DFT results

| formula | symmetry | case | theory | remark | result |
|---|---|---|---|---|---|
| orthorhombic Pb3SnHg2Te6 (lead tin mercury telluride) | Cmmm | - | DFT-r2SCAN | - | E_form -0.3 eV/atom |
| PbLa2Cl8 | C2/m | - | r2SCAN+rVV10 | - | hull distance 39 meV atom⁻¹; cohesive energy E_c 4.45 eV/atom; mass density 4.60 g/cm3; formation energy per atom including spin-orbit coupling -2.418 eV/atom |
| cubic NbVWMo intermetallic | F-43m | - | DFT-r2SCAN | - | B_0 238 GPa |
| tetragonal Zr5NiZn4 intermetallic | P4/mmm | - | DFT-r2SCAN | - | cell volume per atom 18 Å3/atom |
| monoclinic C2H5LiS | P2_1/c | conduction-band electrons | HSE06+SOC | - | Seebeck coefficient α for a doping density of 1e+18/cm³ at 300 K -482 uV/K; Seebeck coefficient α for a doping density of 1e+19/cm³ at 300 K -287 uV/K; Seebeck coefficient α for a doping density of 1e+20/cm³ at 300 K -117 uV/K |
| tetragonal MnTiO4 (manganese titanium oxide) | P4_2/m | - | r2SCAN+U | - | max. atomic moment 2.59 μ_B; saturation magnetisation μ_0M_s 0.00 T; E(lowest non-FM order) − E(FM) -22 meV per magnetic atom |
| rhombohedral ScTaN2 (scandium tantalum nitride) | R3m | - | DFT-r2SCAN | - | interband absorption edge 0.37 eV; solar absorptance of an opaque sample 54 %; luminous transmittance of a 10 nm thick film 14 %; width of the hyperbolic region 0.00 eV; interband ε_2 averaged over 800–2500 nm 2.6 |
| monoclinic KMgBO3 | C2/c | - | DFT-r2SCAN | doubtful | directional harmonic mean hole mass ⟨1/m_h*⟩⁻¹ 2.932 m0 |
| cubic Mg3VO4 (magnesium vanadium oxide) | Pm-3m | - | DFT-HSE06 | - | max. atomic moment 2.19 μ_B; saturation magnetisation μ_0M_s 0.00 T; E(lowest non-FM order) − E(FM) -108 meV per magnetic atom |
| hexagonal Rb3ScSi2O7 | P6_3/mmc | - | DFT-r2SCAN | - | m*_DOS (electrons) 0.64 m0; CB effective density of states at 300 K 1.3e+19 cm⁻³; gap to the next-higher conduction band 0.38 eV; m_h* 2.2 m0; m_h* (DOS) 3.8 m0; N_v at 300 K 1.9e+20 cm⁻³ |
| FrNa4Hg3F12 | Im-3 | - | DFT-r2SCAN | - | E_form -2.2 eV/atom |
| Ruddlesden-Popper Ca3Ru2O7 | - | - | PBEsol+U | - | maximum thickness-shear-mode (TSM) coupling coefficient k² 0.5 %; largest effective e_31 of a substrate-clamped film 0.41 C/m2; maximum energy harvesting figure of merit 0.9 GPa |
| tetragonal ThGeTe | I4/mmm | - | HSE06+SOC | - | S_undoped(600 K) -10 uV/K |
| CuAl3As2Se2 | P-4m2 | As vacancy | r2SCAN with HSE06 band edges | further charges may be stable | ZPL (h⁺ capture at q = 0) 1.31 eV; reorganisation energy λ for hole capture by a centre of charge 0 0.38 eV; average phonon energy ⟨ħω⟩ for hole trapping at a defect of charge 0 25 meV; Huang–Rhys factor S (lower bound, hole capture, q = 0) 15.1; classical barrier height E_b for nonradiative h⁺ capture at q = 0 0.56 eV; luminescence band maximum for radiative capture of a hole by the defect with charge 0 0.92 eV |
| Sb (0001)/Mo2N (001) interface | - | - | r2SCAN+rVV10 | - | work of separation 1.41 J/m^2; Young–Dupré contact angle 0 degrees; interfacial distance 2.35 Å |
| hexagonal Zr9Mo4Pd intermetallic | P6_3/mmc | - | DFT-r2SCAN | - | R(450 nm) 56 %; R(550 nm) 59 %; R(633 nm) 62 %; R(650 nm) 62 % |
| tetragonal NbRh2Cu intermetallic | P4/mmm | - | DFT-r2SCAN | - | occupation n_4d per Nb atom 4.1; mean energy of the filled niobium 4d states measured from the Fermi level -3.80 eV; occupation n_4d per Rh atom 8.3; mean energy of the filled rhodium 4d states measured from the Fermi level -3.31 eV; occupation n_3d per Cu atom 9.7; mean energy of the filled copper 3d states measured from the Fermi level -3.32 eV |
| tetragonal Au2Cu3 intermetallic | I4/mmm | external pressure of 12 GPa | OFR2 | - | cell volume per atom 13 Å3/atom |
| cubic Na3SbO3 | I-43m | N_{O}, at the defect's most favorable μ limit | r2SCAN with HSE06 band edges | further charges may be stable | formation energy at the VBM for charge state 0 2.70 eV; formation energy at the VBM for charge state -1 4.61 eV |
| triclinic C3H11N6O3PS2 | P-1 | - | r2SCAN+rVV10 | - | cell volume per atom 10 Å3/atom |
| calcium titanate-type MgAl2O4 | - | N_{O}, 4a (0, 0, 0) | r2SCAN with HSE06 band edges | further charges may be stable | ε(-/0) − E_v 2.43 eV; E_c − ε(-/0) 4.69 eV |
| tetragonal AgAlSiO4 | I-4 | conduction-band electrons | r2SCAN+SOC | - | Seebeck coefficient α for a doping density of 1e+18/cm³ at 300 K -395 uV/K; Seebeck coefficient α for a doping density of 1e+19/cm³ at 300 K -205 uV/K; Seebeck coefficient α for a doping density of 1e+20/cm³ at 300 K -64 uV/K |
| orthorhombic PdSi (111)/rhombohedral YOF (0001) interface | - | - | r2SCAN+rVV10 | - | shortest interfacial contact distance 1.80 Å; interfacial dipole energy 0.766 eV |
| monoclinic K3NpO4(OH)2·2H2O | P2_1/c | - | DFT-r2SCAN | - | C11 50.1 GPa; C12 19.0 GPa; C13 28.1 GPa; C22 57.6 GPa; C23 20.4 GPa; C33 68.4 GPa |
| rhombohedral SrCu3 intermetallic | R-3m | - | DFT-r2SCAN | - | shear modulus G 27.8 GPa; Young's modulus E 72.6 GPa; ν 0.31; mass density 5.85 g/cm3; inverse volume compressibility 59.9 GPa; universal elastic anisotropy (A_U) 2.5 |
| tetragonal Sr4SnSe5 (strontium tin selenide) | I4 | - | r2SCAN+rVV10 | - | B_0 45 GPa |
| hexagonal HfTa2 intermetallic | P6_3/mmc | - | DFT-r2SCAN | - | mass density 15.19 g/cm3; formation energy with respect to competing phases 70 meV atom⁻¹; cohesive energy E_c 7.36 eV/atom; DOS at the Fermi level 1.66 per eV per atom |
| trigonal TiMo2SiC4(11-20) slab | P3m1 | slab thickness = 6.6 Å | DFT-PBEsol | - | DOS within ~0.2 eV of E_F 0.366 states/eV per atom |
| orthorhombic Sc3Zr2TiCo6 intermetallic | Cmmm | - | DFT-PBEsol | - | calculated bandgap 0.0 eV |
| hexagonal CsEuS2 (cesium europium sulfide) | P6_3/mmc | - | r2SCAN+rVV10 | - | shear modulus G 21.4 GPa; Young's modulus E 54.5 GPa; ν 0.27; mass density 4.79 g/cm3; inverse volume compressibility 39.7 GPa; universal elastic anisotropy (A_U) 0.02 |
| trigonal InSnVCl6 (indium tin vanadium chloride) | P312 | - | r2SCAN+U+rVV10 | - | N_v at 300 K 1.5e+20 cm⁻³; energy offset ΔE to the next same-spin valence band 0.04 eV; magnitude of the VBM offset between spin channels 0.18 eV |
| orthorhombic MoRe2B6 (molybdenum rhenium boride) | Cmcm | - | DFT-r2SCAN | - | cell volume per atom 9 Å3/atom |